Computed values

crystal & symmetry & case & theory & remark & result \\
\hline
Ag2ZnPbTe4 & I-42m & - & hybrid DFT (HSE06) & - & V/N 33.2 Å³/atom \\
Ba2RuAu & R3m & - & DFT (r2SCAN) & - & ρ 6.090 g/cm^3; average distance from each atom to its closest neighbor 2.979 angstrom; cell length a 4.530 angstrom; c lattice constant 26.36 angstrom; Ru-site bond length averaged over the 3 nearest neighbours 2.615 angstrom \\
Ti4Co7Ni & P2/m & - & EAM (force field) & - & lowest optical phonon frequency at Γ (imaginary shown as negative) 67.12 cm^-1 \\
GeICl & Pnma & - & rev-vdW-DF2 & - & ρ 4.32 g/cm^3; formation energy ΔEcp relative to the most competing phases 15 meV/atom \\
Sc8As4S3 & R-3m & - & DFT (r2SCAN) & - & incompressibility 87 GPa \\
Ca2NiCuP2 & P-6m2 & - & DFT (r2SCAN) & - & ε1 at 633 nm 4.8; imaginary dielectric function ε2(633 nm) 8.6 \\
SmMgTl & P-62m & holes & hybrid DFT (HSE06) & - & thermoelectric power (TEP) at 600 K with doping of 1e+18 per cubic centimetre -23 uV/K; thermoelectric power (TEP) at 600 K with doping of 1e+19 per cubic centimetre -22 uV/K; thermoelectric power (TEP) at 600 K with doping of 1e+20 per cubic centimetre -18 uV/K; thermoelectric power (TEP) at 600 K with doping of 1e+21 per cubic centimetre 48 uV/K \\
monoclinic copper germanium sulfide & - & - & r2SCAN+SOC & The undoped crystal's own electrons and holes change the coefficient by 10 μV/K or more up to 10¹⁹ per cm³ at 600 K and up to 10¹⁹ at 900 K, and the second set's often at heavier doping and lower temperature too. Those values, of which some even have their sign reversed, hang on the gap, and on giving electrons and holes the same relaxation time. r2SCAN usually makes a gap too narrow. HSE06 gives these bands a gap of 1.20 eV & intrinsic Seebeck coefficient along the direction of highest electrical conductivity at 300 K -208 uV/K; intrinsic Seebeck coefficient along the direction of highest electrical conductivity at 600 K -99 uV/K; intrinsic Seebeck coefficient along the direction of highest electrical conductivity at 900 K -58 uV/K; S (undoped, second-best conducting axis, 300 K) -565 uV/K; S (undoped, second-best conducting axis, 600 K) -277 uV/K; S (undoped, second-best conducting axis, 900 K) -149 uV/K \\
Fe5Pt6Zn & C2/m & - & DFT (r2SCAN) & - & mean Bader charge on iron atoms 0.80 e; mean Bader charge on platinum atoms -0.77 e; mean Bader charge on zinc atoms 0.61 e \\
ZnO & - & Ga migration by the interstitial mechanism, wurtzite, charge +3 & RPA+ on HSE06's orbitals & In r2SCAN a form with the displaced host atom further from the guest, or the host further rearranged, lies up to 0.3 eV below the lowest compact form; this method missed its lab check & migration energy barrier Em within the (0 0 1) plane 1.49 eV \\
WMoS2Se2 & Pmc21 & atomically thin sheet, 1 layer thick & r2SCAN+D3(BJ) & - & cleavage energy Ecl 0.43 J m-2 \\
amorphous GaGeSe (atomic ratio Ga:Ge:Se = 5:20:75) & - & - & r2SCAN+rVV10 & a learned potential made the glass & mass density 4.22 g/cm^3 \\